{"compound": "cubic Rb₂LiLuBr₆ (rubidium lithium lutetium bromide)", "space_group": "#225", "method": "r2SCAN+rVV10", "Rb 4p orbital occupancy per atom": 6.0, "band center ε_4p − E_VBM of occupied Rb states [eV]": -9.41, "Lu 5d orbital occupancy per atom": 1.9, "Lu 4f orbital occupancy per atom": 14, "band center ε_4f − E_VBM of occupied Lu states [eV]": -3.42, "Br 4p orbital occupancy per atom": 5.6}
{"compound": "tetragonal K₂V₃O₈ (potassium vanadium oxide)", "space_group": "#100", "method": "PBEsol+DMFT at 600 K", "magnetic-ion share of the DMFT DOS at the gap edge where that share is smaller (0 if gapless or if a wide band sets the gap) [%]": 16}
{"compound": "MgZn4S4Se", "space_group": "Imm2", "method": "HISS+SOC", "calculated smallest direct gap [eV]": 3.559}
{"compound": "MgAg2Ga", "space_group": "P63/mmc", "method": "r2SCAN", "Drude plasma frequency [eV]": 6.56, "vF,rms [×10⁵ m/s]": 11.1, "ρ0 × λ [×10⁻¹⁶ Ω m²]": 13.1, "lowest plasma frequency ωp [eV]": 4.82, "highest plasma frequency ωp in any direction [eV]": 7.28, "electrical resistivity times electron mean free path (ρ·λ) for transport along the best axis [×10⁻¹⁶ Ω m²]": 11.0}
{"compound": "triclinic Eu₃NpO₇ (europium neptunium oxide)", "space_group": "#2", "method": "r2SCAN", "average atomic basin volume of europium from Bader analysis [Å³]": 16.2, "average atomic basin volume of neptunium from Bader analysis [Å³]": 14.4, "average atomic basin volume of oxygen from Bader analysis [Å³]": 14.6}
{"compound": "C14H10Br2N2", "space_group": "P21/c", "method": "r2SCAN+rVV10", "mh* (∥ b) [m_e]": 5.0, "hole effective mass along [100] [m_e]": 6.5}
{"compound": "trigonal TiBaTeO₆", "space_group": "#149", "system": "at 600 K", "method": "r2SCAN", "lattice thermal conductivity κL in the a direction [W/(m·K)]": 3.0, "lattice thermal conductivity along [010] [W/(m·K)]": 3.0, "κL,c [W/(m·K)]": 1.7}
{"compound": "hexagonal In₂ZnS₄", "space_group": "#164", "system": "at 300 K", "method": "r2SCAN+rVV10", "upper cut-off frequency enclosing 50% of the integrated spectral thermal conductivity κ(ω) [cm^-1]": 50, "upper cut-off frequency enclosing 90% of the integrated spectral thermal conductivity κ(ω) [cm^-1]": 84}